[r2SCAN] Y2MnIr5B2 [P4/mbm]: volume of the conventional unit cell = 288.8 Å³, number of formula units Z = 2
[r2SCAN+rVV10] Rb6SrBr8 [R-3]: volume of the conventional unit cell (hexagonal axes, Z = 3) = 1726 Å³, volume per atom = 38.36 Å³
[r2SCAN0] chalcopyrite zinc silicon diphosphide: volume of the conventional unit cell (Z = 4) = 301.8 Å³
[EAM (force field)] C14 TaCo2 [P63/mmc]: volume of the conventional unit cell = 156.2 Å³, number of atoms in the cell = 12
[r2SCAN+rVV10] triclinic CdGe2O5 [P-1, no. 2]: volume of the conventional unit cell = 177.4 Å³, number of formula units Z = 2
[PBEsol] Zn4Se3S [P-43m]: volume of the conventional unit cell = 172.9 Å³, number of atoms in the cell = 8
[PBEsol] CrGaF6 [P-3]: volume of the conventional unit cell = 280.2 Å³, number of atoms in the cell = 24
[RPBE] tetragonal PtCu5 [P4/mmm, no. 123]: volume of the conventional unit cell (Z = 1) = 78.47 Å³
[r2SCAN] triclinic NaAgCdSiS2Se2 [P1, no. 1]: volume of the conventional unit cell = 197.2 Å³, number of formula units Z = 1
[CHGNet 0.3.0 (machine-learned potential)] zircon-type yttrium vanadate: volume of the conventional unit cell = 332.5 Å³, number of atoms in the cell = 24
[PET-MAD-S 1.6 (machine-learned potential)] orthorhombic V5Tl [Cmmm, no. 65]: volume of the conventional unit cell (Z = 2) = 177.8 Å³
[AM05] Tl2CdZnF6 [Fm-3m]: volume of the conventional unit cell = 626.8 Å³, number of formula units Z = 4
[r2SCAN] tetragonal NaSi2BO6 [I-4, no. 82]: volume of the conventional unit cell = 478.8 Å³, number of formula units Z = 4
[r2SCAN+rVV10] ThAsSe [P4/nmm]: volume of the conventional unit cell (6 atoms) = 144.7 Å³, volume per atom = 24.11 Å³
[PBE0] YGa2 [P6/mmm]: volume of the conventional unit cell = 62.73 Å³, number of atoms in the cell = 3, volume per atom = 20.91 Å³
[PBEsol] MgCd3Zn2O6 [P3m1]: volume of the conventional unit cell (12 atoms) = 166.4 Å³, volume per atom = 13.87 Å³